When the (114) surface of TlAgTe2 [I-42d] is calculated with r2SCAN+rVV10, the γ_surf is 0.37 J/m2.
When a (100)-oriented surface of Ti3AlTbCa3O12 [Pc] is calculated with DFT-r2SCAN, the γ_surf is 1.42 J/m2.
We ran DFT-r2SCAN on the (11-20) surface of ZnHfN2 [P3m1] and found that its γ_surf is 1.72 J/m2.
We ran DFT-PBEsol on the (10-10) surface of Sc4Au3Ge [R-3m] (5.5 Å film) and found that its γ_surf is 1.30 J/m2.
When a (100)-oriented surface of IrSr3Ba [P2_1] (Sr termination above Ba) is calculated with r2SCAN+rVV10, the γ_surf is 0.61 J/m2.
When a (210)-oriented surface of elpasolite-type N2H8NaInF6 is calculated with DFT-r2SCAN, the γ_surf is 0.38 J/m2.
When a (001)-oriented surface of Sc6GeS4 [Cmcm] (a half layer of Sc termination above S and Sc) is calculated with DFT-r2SCAN, the γ_surf is 1.16 J/m2.
When a (11-21)-oriented surface of NiHf6Sb2 [P-62m] (nonmagnetic calculation) is calculated with DFT-r2SCAN, the γ_surf is 1.78 J/m2.
When a (111)-oriented surface of double perovskite SnMgLa2O6 is calculated with DFT-r2SCAN, the γ_surf is 1.29 J/m2.
We ran DFT-r2SCAN on a (12-1)-oriented surface of TaAuMg2O6 [P2_1/m] and found that its γ_surf is 0.85 J/m2.
We ran DFT-r2SCAN on a (10-1)-oriented surface of Pb2SiO4 [P2_1/c] and found that its γ_surf is 0.27 J/m2.
We ran mBEEF on a (11-20)-oriented surface of ZnCuIrSr [R3m] (4.3 Å thick layer) (remark: doubtful: it includes the strain energy of another functional's geometry) and found that its γ_surf is 1.02 J/m2.
We ran DFT-r2SCAN on a (110)-oriented surface of V2Cr2MgSe8 [Imm2] and found that its γ_surf is 0.28 J/m2.
We ran DFT-PBEsol on a (100)-oriented surface of CoMoP [Pnma] (11.5 Å thick layer) and found that its γ_surf is 3.30 J/m2.
When a (010)-oriented surface of CdPb3SeTe3 [Amm2] (13.2 Å thick layer) is calculated with DFT-HSE06 (remark: doubtful: the cell's symmetry or starting geometry may have kept it from a lower structure), the γ_surf is 0.39 J/m2.
When a (001)-oriented surface of Ti4Pb2O9F2 [C2/m] is calculated with r2SCAN+rVV10, the γ_surf is 0.81 J/m2.